r2SCAN meta-GGA run on V48Ga15BC15O (space group P1, no. 1) finished: total spin moment = 0.18 μB/formula unit
r2SCAN+rVV10 run on GaGeSbTe4 (space group I-4) finished: total magnetic moment = 0.00 μB/formula unit
r2SCAN meta-GGA run on CsBa2Pb3F11 (space group Cm, no. 8) finished: total magnetic moment = 0.00 μB per formula unit
vdW-DF3-opt2 run on BiInSe3 (space group R3m, no. 160) finished: net magnetic moment = 0.00 μB per formula unit
r2SCAN meta-GGA run on Ag2Si2O5 (space group Ccc2, no. 37) finished: total magnetic moment = 0.00 μB per formula unit
r2SCAN0 run on KLiF2 (space group P4/nmm, no. 129) finished: total magnetic moment = 0.00 μB per formula unit
vdW-DF3-opt2 run on iron(II) bromide (space group P-3m1, no. 164) (remark: in its own antiferromagnetic order) finished: net magnetic moment = 0.00 μB per formula unit
DFT (PBEsol) run on Zr2MnIr2RuAl2 (space group P-4m2, no. 115) (remark: another spin order may be lower) finished: net magnetisation per formula unit = 0.87 Bohr magnetons
r2SCAN+U run on CrTiSbO6 (space group P4_2nm, no. 102) finished: magnetic moment = 0.00 μB per formula unit
r2SCAN meta-GGA run on spinel CuCr2Se4 finished: net magnetisation per formula unit = 5.27 Bohr magnetons
r2SCAN meta-GGA run on LuNbC2 (space group R-3m, no. 166) finished: magnetic moment = 0.00 μB per formula unit
HSE06 hybrid DFT run on Y11AgNb3ReO28 (space group P1) finished: net magnetic moment = 0.00 μB per formula unit
DFT (PBEsol) run on Fe2Co7Pt3 (space group Cm, no. 8) (remark: another spin order may be lower) finished: magnetic moment = 18.11 μB per formula unit
r2SCAN meta-GGA run on NbCo2Si (space group Fm-3m, no. 225) finished: total spin moment = 2.93 μB/formula unit
r2SCAN meta-GGA run on Zr2Mn2TlAl (space group Cmcm) finished: total spin moment per formula unit = 0.00 μB
r2SCAN+U run on MgMn2WO6 (space group P2_1/c, no. 14) finished: total magnetic moment per formula unit = 0.00 μB